First-principles data

PBEsol run on KI₅O₁₃ in C2, No. 5 finished: unit cell volume = 628.5 Å³, number of formula units Z = 2
r2SCAN run on ScNbB₂ in Pmn2₁, No. 31 finished: volume of the conventional unit cell = 97.61 Å³, number of atoms in the cell = 8, volume per atom = 12.20 Å³